Calculated properties

CoSi(100)/SiO2(001) (P41212) stack / r2SCAN+rVV10 with HSE06 band edges (remark: this method failed a lab check: a barrier's change between two metals on one substrate) / Schottky barrier to the conduction band: 3.64 eV / Schottky barrier to the valence band: 3.91 eV
MgB2(10-11)/MgF2(100) stack / r2SCAN+rVV10 with HSE06 band edges (remark: this method failed a lab check: a barrier's change between two metals on one substrate) / Schottky barrier to the conduction band: 2.26 eV / Schottky barrier to the valence band: 7.37 eV
Lu/Ga2AsP(110) stack / r2SCAN with HSE06 band edges (remark: this method failed a lab check: a barrier's change between two contacts on one III–V crystal; this method failed a lab check: a barrier's change between two nitrides or other such compounds on Si or Ge) / Schottky barrier to the conduction band: 1.13 eV / Schottky barrier to the valence band: 0.676 eV
VN(100)/MgTe(10-10) stack / r2SCAN+rVV10 with HSE06 band edges (remark: this method failed a lab check: a barrier's change between two metals on one substrate) / Schottky barrier to the conduction band: 1.72 eV / Schottky barrier to the valence band: 1.39 eV
PdTe2/ML MoTe2 / r2SCAN+rVV10 with HSE06 band edges (remark: this method failed a lab check: a barrier's change between two contacts, against spectra) / Schottky barrier to the conduction band: 0.833 eV / Schottky barrier to the valence band: 0.542 eV
Si→P substitution at the TiC(111)∥4H-SiC(000-1) interface, 3.05×10¹⁴ cm⁻² / r²SCAN (remark: a nearly equal site gives another shift; the Fermi level reaches a band edge; the cell has a built-in field; an idealized interface; this method failed its lab check on Si and Ge) / electron Schottky barrier height: -0.08 eV / φ_B,p: 2.68 eV
SrRuO3(100)/BP(110) stack / r2SCAN+rVV10 with HSE06 band edges (remark: this method failed a lab check: a barrier's change between two metals on one substrate) / Schottky barrier to the conduction band: 1.39 eV / Schottky barrier to the valence band: 0.564 eV
ZrRu2/GaN(000-1) stack / r2SCAN with HSE06 band edges (remark: this method failed its lab check) / Schottky barrier to the conduction band: 0.57 eV / Schottky barrier to the valence band: 2.59 eV
MoNi3/Si(110) stack / r2SCAN with HSE06 band edges (remark: this method failed its lab check) / Schottky barrier to the conduction band: 0.47 eV / Schottky barrier to the valence band: 0.65 eV
ZrSi/InGaP2(001) stack / r2SCAN with HSE06 band edges (remark: this method failed a lab check: a barrier's change between two contacts on one III–V crystal; this method failed a lab check: a barrier's change between two nitrides or other such compounds on Si or Ge) / Schottky barrier to the conduction band: 0.67 eV / Schottky barrier to the valence band: 1.07 eV
Lu5Si3 on Si(111), with segregated Au / r2SCAN with HSE06 band edges (remark: this method failed its lab check) / Schottky barrier to the conduction band: 0.17 eV / Schottky barrier to the valence band: 0.95 eV
Al(100)/Sb2S3(100) stack / r2SCAN+rVV10 with HSE06 band edges (remark: this method failed a lab check: a barrier's change between two metals on one substrate) / Schottky barrier to the conduction band: 0.45 eV / Schottky barrier to the valence band: 1.34 eV